DFT results

tantalum chromium silicide (TaCrSi4) in C2/m | DFT (r2SCAN) | plasma frequency: 3.80 eV | root-mean-square Fermi velocity: 4.83 ×10⁵ m/s | electrical resistivity times electron MFP: 17.3 ×10⁻¹⁶ Ω m² | smallest intraband plasma frequency: 2.71 eV | max. plasma freq.: 4.78 eV | ρλ product along the best axis: 12.4 ×10⁻¹⁶ Ω m²
hexagonal beta-CuCNS | DFT (PBEsol) | formation energy per atom: 0.14 eV/atom
yttrium palladium arsenide (YPd3As2) in C2/m | DFT (r2SCAN) | Y-4d N(EF) per eV per Y atom: 0.46 | Pd-4d N(EF) per eV per Pd atom: 0.34 | As-4s N(EF) per eV per As atom: 0.032 | As-4p N(EF) per eV per As atom: 0.41
BeCN2 in I-4m2, vacant nitrogen site | r²SCAN with HSE06 band edges | unpaired electron count at charge +1: 0.00 | unpaired electron count at charge 0: 1 | unpaired electron count at charge -2: 1 | unpaired electron count at charge -3: 0.00